{"formula": "Rb₃Cr(O₂)₄", "sg": "I-42m", "xc": "r2SCAN+SOC", "orbital moments (spins along c, Cr) [μB]": -0.023, "orbital moments (spins along a, Cr) [μB]": -0.008}
{"formula": "GdNiSb", "sg": "F-43m", "xc": "r2SCAN+SOC", "orbital moments (spins along [1 −1 1], Gd) [μB]": 0.004, "orbital moments (spins along [1 −1 1], Ni) [μB]": 0.008, "orbital moments (spins along [110], Gd) [μB]": 0.003, "orbital moments (spins along [110], Ni) [μB]": 0.003}
{"formula": "V₂IrGa", "sg": "Immm", "xc": "r2SCAN+SOC", "orbital moments (spins along a, V) [μB]": -0.005, "orbital moments (spins along a, Ir) [μB]": 0.022, "orbital moments (spins along b, V) [μB]": -0.006}
{"formula": "TaFe₂B₂", "sg": "I4/mmm", "xc": "r2SCAN+SOC", "orbital moments (spins along c, Ta) [μB]": 0.010, "orbital moments (spins along c, Fe) [μB]": 0.039, "orbital moments (spins along c, B) [μB]": 0.003, "orbital moments (spins along a, Ta) [μB]": 0.005, "orbital moments (spins along a, Fe) [μB]": 0.058}
{"formula": "Na₅Co₂S₅", "sg": "I4mm", "xc": "r2SCAN+SOC", "orbital moments (spins along c, Co) [μB]": 0.087, "orbital moments (spins along a, Co) [μB]": 0.078}
{"formula": "Fe₄Co", "sg": "Fmmm", "xc": "r2SCAN+SOC", "orbital moments (spins along a, Co) [μB]": 0.069, "orbital moments (spins along b, Co) [μB]": 0.065}
{"formula": "ZrTi5Rh6", "sg": "Cmmm", "xc": "r2SCAN+SOC", "orbital moments (spins along b, Zr) [μB]": -0.004}
{"formula": "Ti₂NbV", "sg": "F-43m", "xc": "r2SCAN+SOC", "orbital moments (spins along a, Nb) [μB]": -0.007, "orbital moments (spins along a, V) [μB]": -0.033}
{"formula": "Fe₃CoNi₂", "sg": "Cmmm", "xc": "r2SCAN+SOC", "orbital moments (spins along c, Co) [μB]": 0.065, "orbital moments (spins along b, Co) [μB]": 0.059}
{"formula": "MnRe2O8", "sg": "C2/m", "xc": "r2SCAN+SOC", "orbital moments (spins along b, Mn) [μB]": 0.006, "orbital moments (spins along b, Re) [μB]": 0.000}
{"formula": "Li₂CrZrS₄", "sg": "P2/m", "xc": "r2SCAN+SOC", "orbital moments (spins along b, Cr) [μB]": -0.022, "orbital moments (spins along b, Zr) [μB]": -0.001}
{"formula": "ordered Fe₂CoSn₀.₅Si₀.₅", "sg": "P-4m2", "xc": "r2SCAN+SOC", "orbital moments (spins along c, Co) [μB]": 0.049, "orbital moments (spins along a, Co) [μB]": 0.052}
{"formula": "CoNiSi", "sg": "Pnma", "xc": "r2SCAN+SOC", "orbital moments (spins along c, Ni) [μB]": 0.007, "orbital moments (spins along a, Co) [μB]": 0.020, "orbital moments (spins along a, Ni) [μB]": 0.007}
{"formula": "ScFeCoB₂", "sg": "I-4m2", "xc": "r2SCAN+SOC", "orbital moments (spins along c, Sc) [μB]": 0.002, "orbital moments (spins along c, Co) [μB]": 0.021, "orbital moments (spins along a, Sc) [μB]": -0.003, "orbital moments (spins along a, Fe) [μB]": 0.037, "orbital moments (spins along a, Co) [μB]": 0.036}
{"formula": "Cs₂TlMoCl₆", "sg": "Fm-3m", "xc": "r2SCAN+SOC", "orbital moments (spins along [1 1 −1], Mo) [μB]": -0.060, "orbital moments (spins along [1 −1 0], Mo) [μB]": -0.060}
{"formula": "Fe2Ir3", "sg": "R-3m", "xc": "r2SCAN+SOC", "orbital moments (spins along c, Fe) [μB]": 0.085}